Calculated properties

Crystal; Space group; System; Theory; Density-of-states mass of the holes in HSE06 [mₑ]
monoclinic ZrSeS2; P2_1/m; carriers: holes; HSE06 with spin-orbit coupling where it matters, at 300 K; 0.91